Formula; Symmetry; Case; Method; Result
Sr2GeO4; Fddd, orthorhombic; (1 1 1)-oriented surface, outermost layer Sr, subsurface O; DFT (r2SCAN); surface energy 0.73 J/m²
RbSnP; P3m1; -; PBEsol+SOC; electron effective mass 0.13 electron masses
CuFeF6; R-3, rhombohedral; calculated at 300 K; r²SCAN+U; "lattice thermal conductivity (a) 8.2 W/(m K); lattice thermal conductivity (b) 8.2 W/(m K); lattice thermal conductivity (c) 12 W/(m K)"
defect zincblende Si3P4; -; (1 1 0)-oriented surface, outermost layer SiP2, subsurface P, from the bulk band edges; DFT (r2SCAN); surface ionization energy 5.67 eV